First-principles data

| crystal | symmetry | method | result |
|---|---|---|---|
| Mg2ScNbO6 (magnesium scandium niobium oxide) | R3 | r²SCAN | rms displacement at 298 K (Mg, c) 0.077 Å; rms displacement at 298 K (Mg, perpendicular to c) 0.072 Å; rms displacement at 298 K (Sc, c) 0.066 Å; rms displacement at 298 K (Sc, perpendicular to c) 0.063 Å; rms displacement at 298 K (Nb, c) 0.058 Å; rms displacement at 298 K (Nb, perpendicular to c) 0.057 Å |
| AgGeO6Te | C2/c | r²SCAN | rms displacement at 298 K (Te, a) 0.061 Å; rms displacement at 298 K (Te, b) 0.058 Å; rms displacement at 298 K (Te, c) 0.074 Å; rms displacement at 298 K (O, a) 0.080 Å; rms displacement at 298 K (O, b) 0.079 Å; rms displacement at 298 K (O, c) 0.088 Å |
| B4O7Sr | Pmn2_1 | r²SCAN | rms displacement at 298 K (O, a) 0.061 Å; rms displacement at 298 K (O, b) 0.064 Å; rms displacement at 298 K (O, c) 0.062 Å |
| BaSrS2 | R-3m | r2SCAN+rVV10 | rms displacement at 298 K (Ba, c) 0.096 Å; rms displacement at 298 K (Ba, perpendicular to c) 0.095 Å; rms displacement at 298 K (Sr, c) 0.093 Å; rms displacement at 298 K (Sr, perpendicular to c) 0.096 Å; rms displacement at 298 K (S, c) 0.098 Å; rms displacement at 298 K (S, perpendicular to c) 0.098 Å |
| Ti2WO6 (titanium tungsten oxide) | C2/m | r2SCAN+U | rms displacement at 298 K (O, a) 0.068 Å; rms displacement at 298 K (O, b) 0.068 Å; rms displacement at 298 K (O, c) 0.069 Å |
| BaHP | R3m | r²SCAN | rms displacement at 298 K (Ba, c) 0.111 Å; rms displacement at 298 K (Ba, perpendicular to c) 0.111 Å; rms displacement at 298 K (P, c) 0.115 Å; rms displacement at 298 K (P, perpendicular to c) 0.118 Å; rms displacement at 298 K (H, c) 0.143 Å; rms displacement at 298 K (H, perpendicular to c) 0.222 Å |
| BaCo2Sn2O7 (barium cobalt tin oxide) | C2/m | r2SCAN+U | rms displacement at 298 K (Ba, a) 0.075 Å; rms displacement at 298 K (Ba, b) 0.075 Å; rms displacement at 298 K (Ba, c) 0.092 Å; rms displacement at 298 K (Co, a) 0.066 Å; rms displacement at 298 K (Co, b) 0.063 Å; rms displacement at 298 K (Co, c) 0.078 Å |
| SrCuAs (strontium copper arsenide) | P6_3/mmc | r²SCAN | rms displacement at 298 K (Sr, c) 0.091 Å; rms displacement at 298 K (Sr, perpendicular to c) 0.091 Å; rms displacement at 298 K (Cu, c) 0.104 Å; rms displacement at 298 K (Cu, perpendicular to c) 0.092 Å; rms displacement at 298 K (As, c) 0.101 Å; rms displacement at 298 K (As, perpendicular to c) 0.076 Å |
| BaGeOF4 | Pbcm | r²SCAN | rms displacement at 298 K (Ba, a) 0.099 Å; rms displacement at 298 K (Ba, b) 0.086 Å; rms displacement at 298 K (Ba, c) 0.095 Å; rms displacement at 298 K (Ge, a) 0.084 Å; rms displacement at 298 K (Ge, b) 0.070 Å; rms displacement at 298 K (Ge, c) 0.073 Å |
| Sr3P4O13 | P-1 | r²SCAN | rms displacement at 298 K (Sr, a) 0.089 Å; rms displacement at 298 K (Sr, b) 0.102 Å; rms displacement at 298 K (Sr, c) 0.097 Å; rms displacement at 298 K (P, a) 0.079 Å; rms displacement at 298 K (P, b) 0.083 Å; rms displacement at 298 K (P, c) 0.083 Å |
| Ba6S5Se | C2/m | r2SCAN+rVV10 | rms displacement at 298 K (S, a) 0.107 Å; rms displacement at 298 K (S, b) 0.107 Å; rms displacement at 298 K (S, c) 0.107 Å |
| Sr3GaP3 (strontium gallium phosphide) | Cmce | r2SCAN+rVV10 | rms displacement at 298 K (Sr, a) 0.103 Å; rms displacement at 298 K (Sr, b) 0.103 Å; rms displacement at 298 K (Sr, c) 0.098 Å; rms displacement at 298 K (Ga, a) 0.089 Å; rms displacement at 298 K (Ga, b) 0.089 Å; rms displacement at 298 K (Ga, c) 0.092 Å |